Simulation summary

## rhombohedral perovskite AlBiO3
r²SCAN results
bulk modulus K at T = 0 K: 126 GPa
bulk modulus K at T = 300 K: 122 GPa
isobaric heat capacity at 300 K: 96.0 J/(mol K)
mass-specific heat capacity at 300 K: 0.339 J g⁻¹ K⁻¹

## AgAu2GeTe4 (space group I-42m)
r²SCAN+rVV10 results
E above hull: 67 meV/atom
cohesive energy of the solid: 3.12 eV per atom
DOS at the Fermi level: 0.50 per eV per atom
band value of the electronic specific heat coefficient: 9.44 mJ/(mol K²)
ρ: 7.51 g/cc
E_form (SOC): -0.006 eV per atom

## Ge2InMgY (space group P3m1)
r²SCAN results
E above hull: 0.0 meV/atom
cohesive energy of the solid: 3.75 eV per atom
DOS at the Fermi level: 0.09 per eV per atom
band value of the electronic specific heat coefficient: 1.10 mJ/(mol K²)
ρ: 5.31 g/cc

## Mo4Nb5Ti2 (space group C2/m)
r²SCAN results
E above hull: 31 meV/atom
cohesive energy of the solid: 5.90 eV per atom
DOS at the Fermi level: 1.08 per eV per atom
band value of the electronic specific heat coefficient: 28.2 mJ/(mol K²)
ρ: 8.49 g/cc

## MnTa3 (space group Cmmm)
PBEsol+DMFT results
Sommerfeld coefficient: 9.604 mJ/(mol K²)

## SrAlSn (space group P63/mmc)
r²SCAN results
E above hull: 1 meV/atom
cohesive energy of the solid: 3.41 eV per atom
DOS at the Fermi level: 0.16 per eV per atom
band value of the electronic specific heat coefficient: 1.14 mJ/(mol K²)
ρ: 4.48 g/cc
E_form (SOC): -0.530 eV per atom

## Cu6GaZn5 (space group Cmmm)
r²SCAN results
E above hull: 13 meV/atom
cohesive energy of the solid: 2.90 eV per atom
DOS at the Fermi level: 0.22 per eV per atom
band value of the electronic specific heat coefficient: 6.1 mJ/(mol K²)
ρ: 8.59 g/cc

## Gd3N2S (space group P-3m1)
r²SCAN results
E above hull: 0.0 meV/atom
cohesive energy of the solid: 6.05 eV per atom
DOS at the Fermi level: 0.19 per eV per atom
band value of the electronic specific heat coefficient: 2.76 mJ/(mol K²)
ρ: 8.47 g/cc

## AsCuS2 (space group Pnma)
r²SCAN+rVV10 results
vibrational contribution to the entropy at 50 K: 16.0 J/(mol K)
vibrational contribution to the entropy at 100 K: 44.4 J/(mol K)
vibrational contribution to the entropy at 200 K: 93.6 J/(mol K)
vibrational contribution to the entropy at 298 K: 128.4 J/(mol K)
vibrational contribution to the entropy at 600 K: 194.8 J/(mol K)
vibrational contribution to the entropy at 1000 K: 245.2 J/(mol K)

## MgPd4PtSb (space group P4/mmm)
r²SCAN results
E above hull: 12 meV/atom
cohesive energy of the solid: 4.28 eV per atom
DOS at the Fermi level: 0.27 per eV per atom
band value of the electronic specific heat coefficient: 4.55 mJ/(mol K²)
ρ: 10.79 g/cc
E_form (SOC): -0.507 eV per atom

## bulk Cu10Sn3
r²SCAN results
volume change on formation from the elements: -8.57 %
enthalpy of formation: 2.46 kJ/mol
signed distance to the convex hull of competing phases (negative if stable): 32 kJ/mol
Young's modulus (Y): 135 GPa
modulus of hydrostatic compression: 128 GPa
G: 51 GPa

## Co2SiTi, slab cut parallel to the (110) plane, film thickness ~8 Å
PBEsol+DMFT results
Sommerfeld coefficient: 14.408 mJ/(mol K²)

## OsPaSn (space group P-62m)
r²SCAN results
E above hull: 0.0 meV/atom
cohesive energy of the solid: 6.37 eV per atom
DOS at the Fermi level: 0.37 per eV per atom
band value of the electronic specific heat coefficient: 2.58 mJ/(mol K²)
ρ: 14.14 g/cc
E_form (SOC): -0.480 eV per atom

## Ca2In3Sn3 (space group R-3m)
r²SCAN, harmonic results
upper edge divided by lower edge of the lowest-frequency gap in the r2SCAN phonon spectrum (set to 1 without a gap): 1.5
zero-point energy (r2SCAN): 17.7 meV/atom
vib. entropy (298 K, r2SCAN): 379.2 J/(mol K)

## Pt2Te (space group C2/m)
r²SCAN results
E above hull: 75 meV/atom
cohesive energy of the solid: 4.72 eV per atom
DOS at the Fermi level: 0.43 per eV per atom
band value of the electronic specific heat coefficient: 3.06 mJ/(mol K²)
ρ: 14.82 g/cc
E_form (SOC): -0.127 eV per atom

## AsPVW(100) surface (space group Pmn21), 9.8 Å thick layer
PBEsol+DMFT results
Sommerfeld coefficient: 8.220 mJ/(mol K²)